- cubic O3Y2, N on the O site paired with an O monovacancy (N_O–V_O): r²SCAN (remark: N_O–v_O(+5) may not be converged) ε(+5/+4) − Ev -0.38 eV
- CdGaON (Pca21): r²SCAN rms displacement of N along one axis at 0 K 5.1 pm, rms displacement of N along one axis at 300 K 7.4 pm, rms displacement of O along one axis at 0 K 5.6 pm, rms displacement of O along one axis at 300 K 8.9 pm, rms displacement of Ga along one axis at 0 K 3.6 pm, rms displacement of Ga along one axis at 300 K 6.8 pm